compound  symmetry  system  theory  remark  result
aluminum oxide  Pna21  -  r²SCAN  -  maximum squared thickness-shear coupling factor 1.9 %; max. e31,f (clamped film) 0.68 C/m2; energy harvesting figure of merit in the optimum orientation 4.5 GPa
TiBr2I2  Cmmm  +3.6% shear strain between [001] and [100]  r2SCAN+D3(BJ)  -  direction-averaged hole mass m_h (harmonic mean) 1.232 m_0; strain energy per atom 0.923 meV/atom; shear stress σ_s 0.257 GPa
half-Heusler TiIrAs  F-43m  -  r²SCAN  signs depend on the cell's orientation  electro-optical coefficient r41 1.35 pm/V
glassy Al2HfO5  -  S_Al center, mean over sites  HSE  this method failed its lab check; a learned potential made the glass  E(3+/+) - E_VBM 2.28 eV; E_CBM - E(3+/+) 3.45 eV
CuV3O8  C2/m  -  r²SCAN  doubtful  formation energy -2.21 eV per atom
Rh2SnAs  P21/m  -  r²SCAN  -  arsenic 4s occupation number per atom 1.6; centroid of the occupied As 4s PDOS (E_F = 0) -12.07 eV; arsenic 4p occupation number per atom 3.3; centroid of the occupied As 4p PDOS (E_F = 0) -4.63 eV
Ba2InPbP  P21/m  (010) surface, 9.5 Å film  PET-MAD-S 1.6 (machine-learned potential)  -  E_surf 0.62 J/m2
RbSmO2  R-3m  C on O's site, in the growth that favours it most  r2SCAN with HSE06 band edges  further charges may be stable  E_f(q = +4, E_F = E_VBM) -4.49 eV; E_f(q = +1, E_F = E_VBM) 2.58 eV; E_f(q = 0, E_F = E_VBM) 4.68 eV; E_f(q = -1, E_F = E_VBM) 8.00 eV
yttrium(III) sulfide  Pnma  -  r²SCAN  -  average vibrational frequency of the yttrium atoms 147 1/cm; average vibrational frequency of the sulfur atoms 236 1/cm
Zn2PN3  Cmc21  holes  HSE06+SOC  -  S (300 K, doping 1e+18 cm⁻³) 563 μV/K; S (300 K, doping 1e+19 cm⁻³) 367 μV/K; S (300 K, doping 1e+20 cm⁻³) 189 μV/K; S (300 K, doping 1e+21 cm⁻³) 92 μV/K
arsenic(V) sulfide  Fdd2  -  r2SCAN+rVV10  -  elastic stiffness constant C11 15.7 GPa; elastic stiffness constant C12 3.2 GPa; elastic stiffness constant C13 5.9 GPa; elastic stiffness constant C22 56.8 GPa; elastic stiffness constant C23 3.6 GPa; elastic stiffness constant C33 14.0 GPa
Li(H2SeO3)(HSeO3)  Pc  holes  HSE06+SOC  -  maximum PF/τ at 300 K 8.4 ×10¹⁰ W/(m K² s); maximum PF/τ at 600 K 13 ×10¹⁰ W/(m K² s); maximum PF/τ at 900 K 13 ×10¹⁰ W/(m K² s)
La3Ni4Sn4  Immm  -  r²SCAN  -  DOS(E_F) 0.74 per eV per atom
platinum (111)/strontium telluride (100) Schottky contact  -  -  r2SCAN+rVV10 with HSE06 band edges  this method failed a lab check: a barrier's change between two metals on one substrate  barrier height Φ_Bn 1.00 eV; barrier height Φ_Bp 1.19 eV
La6Ru2Ga  C2/m  99Ru Mössbauer spectrum  r²SCAN  -  δ(Ru) relative to metallic Ru -0.03 mm/s; Ru quadrupole interaction eQV_zz 1.19 mm/s; principal EFG component V_zz at the Ru site 15.3 ×10²¹ V/m²; Ru quadrupolar asymmetry parameter η_Q 0.20
MgBe7Te8  P213  -  r2SCAN+rVV10  -  net magnetization 0.00 μB/atom
Ca2SeF2  P-3m1  -  SevenNet-l3i5 (machine-learned potential)  -  cell volume per atom 19.1 A^3/atom
Rb3HgZn2F9  P-3m1  -  r²SCAN  -  formation energy -2.60 eV per atom
LaTeBr  Pnma  -  r2SCAN+rVV10 shifted to the HSE06 gap  -  computed blueshift of the absorption onset from the bandgap 0.90 eV; direct absorption edge (α = 10 μm⁻¹) 2.68 eV; direct absorption coefficient at 589 nm 0.60 per μm; theoretical maximum power conversion efficiency of a 0.5 μm thick solar cell from direct absorption 12.6 %
PbCd3Cl8  R-3m  -  r2SCAN+rVV10  -  convex hull distance ΔE_hull 41 meV/atom; cohesive energy per atom 2.86 eV per atom; density ρ 4.37 g cm⁻³; formation enthalpy with spin-orbit coupling -1.370 eV per atom
Pt3In2Cu  P-3m1  on the lattice of Pt3Ag2Cu  r²SCAN  -  ρλ along the c-axis 9.097 10⁻¹⁶ Ω m²
NiMn5O12  C2/m  -  r2SCAN+U+rVV10  -  electron m* at 6° relative to the a axis 2.4 m_0; m_e*[010] 2.8 m_0; electron effective mass at 6° from the normal to the ab plane 5.1 m_0
Ag3Cu3P2S8  P1  p-type conduction  HSE06+SOC  -  S (600 K, doping 1e+18 cm⁻³) 589 μV/K; S (600 K, doping 1e+19 cm⁻³) 393 μV/K; S (600 K, doping 1e+20 cm⁻³) 214 μV/K; S (600 K, doping 1e+21 cm⁻³) 109 μV/K
CsZnScSe3  Cmcm  -  r2SCAN+rVV10  -  closest Zn–Se contact distance 2.41 Å; closest Sc–Se contact distance 2.74 Å; closest Cs–Se contact distance 3.59 Å